## Ni2GdB2 in C2/c, monoclinic
r²SCAN results
remark: the magnetic order is undecided
magnetic moment: 7.21 μB/formula unit